Simulation summary

crystal; space group; method; remark; result
BaMg2Pb2; P4/nmm; r2SCAN; -; volume of the unit cell (10 atoms) 305.6 Å³
orthorhombic Y4P3Sb; Cmmm, orthorhombic; r2SCAN; -; volume of the unit cell (16 atoms) 393.7 Å³
rhombohedral Cs2Rb2HgBi2; R-3m, rhombohedral; PBEsol; -; "volume of the unit cell (hexagonal axes, Z = 3) 1112 Å³; volume per atom 52.97 Å³"
Y2CoGa3; Cm; r2SCAN; -; volume of the unit cell (Z = 2) 227.9 Å³
orthorhombic Sr2LaAlO5; Ima2, orthorhombic; r²SCAN+rVV10; -; "volume of the unit cell 512.6 Å³; number of formula units Z 4; volume per atom 14.24 Å³"
SrMg2Sb2O8; P-3; HSE06; -; "volume of the unit cell 225.6 Å³; number of atoms in the cell 13; volume per atom 17.35 Å³"
orthorhombic SbTeI; Pnma, orthorhombic; optB86b-vdW; -; "volume of the unit cell 452.8 Å³; number of atoms in the cell 12"
tetragonal FeNi12Si3; P4/mmm, tetragonal; r2SCAN; -; "volume of the unit cell 168.3 Å³; number of formula units Z 1"
monoclinic Ba4SeSI2; P2/m, monoclinic; r²SCAN+rVV10; -; "volume of the unit cell (8 atoms) 300.7 Å³; volume per atom 37.59 Å³"
cubic TaGe; F-43m, cubic; MACE-MPA-0 (machine-learned potential); -; "volume of the unit cell 193.6 Å³; number of formula units Z 4; volume per atom 24.20 Å³"
PdSi; P4/nmm; r2SCAN; -; volume of the unit cell (Z = 2) 56.82 Å³
orthorhombic TiRu6Al5; Cmmm, orthorhombic; PBEsol; -; "volume of the unit cell 320.3 Å³; number of formula units Z 2"
α-V2O5; Pmmn, orthorhombic; PBEsol; -; "volume of the unit cell 178.0 Å³; number of atoms in the cell 14"
MgPdO3; R3c; r2SCAN; -; volume of the unit cell (hexagonal axes, 30 atoms) 309.6 Å³
orthorhombic Bi2OS2; Cmc21, orthorhombic; PET-OMat-S (machine-learned potential); -; "volume of the unit cell 460.1 Å³; number of atoms in the cell 20"
trigonal HfNbRuN3; P312, trigonal; HISS; -; "volume of the unit cell (12 atoms) 128.3 Å³; volume per atom 10.69 Å³"
wurtzite GaAs; P63mc, hexagonal; GFN1-xTB (tight binding); -; "volume of the unit cell 96.26 Å³; number of formula units Z 2; volume per atom 24.06 Å³"
monoclinic Cu3AgSb4; Cm, monoclinic; PBEsol; -; volume of the unit cell (16 atoms) 307.9 Å³
monoclinic Ga2SSeTe; Cm, monoclinic; PBEsol; -; "volume of the unit cell (Z = 2) 256.6 Å³; volume per atom 25.66 Å³"
Ti2GeO2; C2/m; r2SCAN; -; "volume of the unit cell 246.2 Å³; number of formula units Z 4; volume per atom 12.31 Å³"
HfZrO4; Cmmm; MACE-MPA-0 (machine-learned potential); -; "volume of the unit cell 156.5 Å³; number of atoms in the cell 12"
hexagonal Hf3Ni3Ge2Si; P-62m, hexagonal; BEEF-vdW; -; volume of the unit cell (9 atoms) 137.5 Å³
hexagonal ScAuSi; P-6m2, hexagonal; PBE; -; "volume of the unit cell 107.5 Å³; number of formula units Z 2; volume per atom 17.91 Å³"
VSn2MoO8; Imm2; LDA; -; "volume of the unit cell (24 atoms) 270.5 Å³; volume per atom 11.27 Å³"
cubic Pd2ZrGa; Fm-3m, cubic; AM05; -; "volume of the unit cell (Z = 4) 257.8 Å³; volume per atom 16.11 Å³"
orthorhombic MoW2Fe3Ge2; Pmmm, orthorhombic; PBE; -; "volume of the unit cell 111.8 Å³; number of atoms in the cell 8"
CoCu2In; P4mm; PBEsol; -; "volume of the unit cell (4 atoms) 52.72 Å³; volume per atom 13.18 Å³"
trigonal Co5Pd; P-3m1, trigonal; EAM (force field); -; "volume of the unit cell 71.57 Å³; number of atoms in the cell 6"
SrSb2Te6Se4; C2221; HSEsol; -; "volume of the unit cell (Z = 4) 1692 Å³; volume per atom 32.53 Å³"
monoclinic ScNiAl4; P21/m, monoclinic; PBEsol; doubtful: it relaxed to a cell whose proportions differ from the given one's by over 8%; "volume of the unit cell 190.9 Å³; number of formula units Z 2"
monoclinic Tl2PbZrSe4; C2/c, monoclinic; r2SCAN; -; "volume of the unit cell 921.3 Å³; number of atoms in the cell 32"
SrCu2SiS4; I-42m; PET-OMAD-S (machine-learned potential); -; volume of the unit cell (16 atoms) 306.5 Å³